stannite-type CZTS, uniaxial [100] strain of +0.75% by r2SCAN => min. optical phonon freq. at Γ (imag. as negative) 74.73 cm^-1
BaTiF6 (R-3m), Ga on Ti's site, in the growth that favours it most by r2SCAN with HSE06 band edges (remark: further charges may be stable) => charge-state 0 formation energy (EF at the VB maximum) 0.72 eV, charge-state -1 formation energy (EF at the VB maximum) 3.33 eV
monoclinic SrCaPb2TeSeS2 (Pm, monoclinic) by LDA (remark: doubtful: it includes the strain energy of another functional's geometry) => ΔH_mix relative to SrCaPb2TeS3 (Pm) and SrCaPb2TeSe3 (Pm) -11.13 meV/atom
orthorhombic ordered CrSn0.5Ge0.5 (Pmma, orthorhombic) by r2SCAN => highest magnetic moment on any atom 2.90 Bohr magnetons, net magnetization 0.00 T, unsigned degree of spin polarisation at EF 0.00 %